First-principles data

tetragonal Sr$_3$HfTiO$_7$ (I4mm, no. 107)
functional: SevenNet-0 (machine-learned potential)
volume of the unit cell: 340.0 Å³
number of formula units Z: 2
volume per atom: 14.17 Å³

tetragonal Tl$_2$HCl (P4/mmm, no. 123)
functional: DFT-r2SCAN
volume of the unit cell: 114.2 Å³
number of formula units Z: 1

orthorhombic KInOSe (Pmm2, no. 25)
functional: SevenNet-0 (machine-learned potential)
volume of the unit cell: 108.2 Å³
number of formula units Z: 1

trigonal Zr$_2$AsO$_2$ (P$\bar{3}$m1, no. 164)
functional: DFT-r2SCAN
volume of the unit cell (5 atoms): 74.60 Å³

2H-tungsten(IV) sulfide (P6$_3$/mmc, no. 194)
functional: rVV10
volume of the unit cell (Z = 2): 111.6 Å³

rhombohedral ScInN$_2$ (R$\bar{3}$m, no. 166)
functional: DFT-r2SCAN
volume of the unit cell (hexagonal axes): 143.9 Å³
number of formula units Z: 3

orthorhombic FrPtH$_2$ (Cmcm, no. 63)
functional: HISS
volume of the unit cell: 381.7 Å³
number of formula units Z: 4

monoclinic CuNiTe$_2$O$_8$ (P2$_1$/c, no. 14)
functional: DFT-HSE06
volume of the unit cell: 267.8 Å³
number of atoms in the cell: 24

triclinic C$_{18}$H$_{15}$ClN$_2$ (P$\bar{1}$, no. 2)
functional: r2SCAN+rVV10
volume of the unit cell (72 atoms): 710.6 Å³

tetragonal AgCu$_7$ (I4/mmm, no. 139)
functional: DFT-PBEsol
volume of the unit cell: 192.2 Å³
number of formula units Z: 2

MgGeSbAs (I212121)
functional: DFT (LDA)
volume of the unit cell (Z = 4): 429.3 Å³

tetragonal ZnAl$_2$SiN$_4$ (I$\bar{4}$2m, no. 121)
functional: DFT-r2SCAN
volume of the unit cell (Z = 2): 165.1 Å³

orthorhombic MnFe$_2$CoNi (Fmm2, no. 42)
functional: PET-OMat-S (machine-learned potential)
volume of the unit cell (Z = 4): 223.8 Å³

tetragonal TaVCrRu (P4mm, no. 99)
functional: DFT-r2SCAN
volume of the unit cell: 55.88 Å³
number of atoms in the cell: 4

orthorhombic MnCo$_2$Al$_3$ (Cmmm, no. 65)
functional: DFT-HSE06
remark: not the ground state
volume of the unit cell: 151.8 Å³
number of atoms in the cell: 12

hexagonal Pt$_2$Si$_3$ (P6$_3$/mmc, no. 194)
functional: DFT-r2SCAN
volume of the unit cell: 159.1 Å³
number of atoms in the cell: 10
volume per atom: 15.91 Å³